{"formula": "KO(110) (Cmce) on a BaTiO₃(112̄0) (R3m) substrate", "xc": "r²SCAN+rVV10", "work of separation [J m-2]": 0.89, "shortest film–substrate distance [Å]": 2.05, "interface dipole (ID) [eV]": -2.14}
{"formula": "TaN(101̄0) (P6̄2m) on a LaYO₃(110) (Pnma) substrate", "xc": "r²SCAN+rVV10", "remark": "this method failed a lab check: work of separation", "work of separation [J m-2]": 2.85}